OFR2 predicts that Ni2CuSn2 [P3m1, trigonal] has a volume of the conventional unit cell of 77.56 Å³ and a number of formula units Z of 1.
r²SCAN gives Sc2Ir5AlB2 [P4/mbm, tetragonal] a volume of the conventional unit cell (20 atoms) of 264.8 Å³.
r²SCAN gives Ba4SbTe2Br [I4/mmm] a volume of the conventional unit cell (16 atoms) of 693.2 Å³ and a volume per atom of 43.33 Å³.
vdW-DF2 gives indium(III) bromide (InBr3) [C2/m, monoclinic] a volume of the conventional unit cell (16 atoms) of 554.9 Å³.
GGA-PBEsol predicts that Ti2NCl [P-3m1, trigonal] has a volume of the conventional unit cell of 49.98 Å³ and a number of formula units Z of 1.
r²SCAN predicts that AlGe3N5 [Pmn2_1, orthorhombic] has a volume of the conventional unit cell of 848.2 Å³ and a number of atoms in the cell of 72.
MACE-MPA-0 (machine-learned potential) gives AgInBi2 [P-6m2] a volume of the conventional unit cell (Z = 2) of 236.0 Å³.
PET-OMAD-S (machine-learned potential) predicts that LiAsSe2 [Cm, monoclinic] has a volume of the conventional unit cell (8 atoms) of 164.3 Å³.
GGA-PBE predicts that RhCu3 [R-3m, rhombohedral] has a volume of the conventional unit cell (hexagonal axes, Z = 3) of 151.4 Å³.
r²SCAN+rVV10 gives Cu2MgGeSe4 [I-4, tetragonal] a volume of the conventional unit cell (Z = 2) of 357.4 Å³ and a volume per atom of 22.34 Å³.
r²SCAN predicts that Sr2CuIrIn4 [Amm2] has a volume of the conventional unit cell of 388.5 Å³, a number of atoms in the cell of 16 and a volume per atom of 24.28 Å³.
r²SCAN predicts that KNaSeO4 [I-4, tetragonal] has a volume of the conventional unit cell of 285.5 Å³, a number of atoms in the cell of 14 and a volume per atom of 20.39 Å³.
MACE-MPA-0 (machine-learned potential) gives CrVO4-type ferric phosphate a volume of the conventional unit cell of 271.1 Å³ and a number of formula units Z of 4.
vdW-DF-cx predicts that calcite-type gallium borate has a volume of the conventional unit cell (hexagonal axes) of 262.7 Å³ and a number of formula units Z of 6.
GGA-PBEsol predicts that ScHfIrPd [F-43m, cubic] has a volume of the conventional unit cell of 273.4 Å³ and a number of formula units Z of 4.
HSEsol gives Ba2Cd2As3 [C2/m] a volume of the conventional unit cell of 785.4 Å³ and a number of formula units Z of 4.
EAM (force field) gives Ni3Au3Ag2 [Fmm2, orthorhombic] a volume of the conventional unit cell of 479.6 Å³, a number of atoms in the cell of 32 and a volume per atom of 14.99 Å³.
SOGGA11 predicts that Mn2PtCu [F222, orthorhombic] (remark: not the ground state) has a volume of the conventional unit cell of 232.4 Å³ and a number of formula units Z of 4.
r²SCAN+U gives FeReF7 [Cm, monoclinic] a volume of the conventional unit cell of 248.9 Å³ and a number of formula units Z of 2.
r²SCAN+rVV10 gives AgSbP2S6 [P-1, triclinic] a volume of the conventional unit cell of 444.4 Å³ and a number of formula units Z of 2.
r²SCAN+U+rVV10 gives Pb5CuBr12 [C2/m, monoclinic] a volume of the conventional unit cell of 1204 Å³ and a number of formula units Z of 2.
GGA-PBE predicts that Sr2TiIrO6 [I4/m, tetragonal] has a volume of the conventional unit cell of 247.0 Å³, a number of formula units Z of 2 and a volume per atom of 12.35 Å³.
r²SCAN gives zinc sulphide (ZnS) [P3m1, trigonal] a volume of the conventional unit cell of 391.0 Å³ and a number of formula units Z of 10.
r²SCAN predicts that MgZnO2 [Pmmn] has a volume of the conventional unit cell of 76.24 Å³ and a number of atoms in the cell of 8.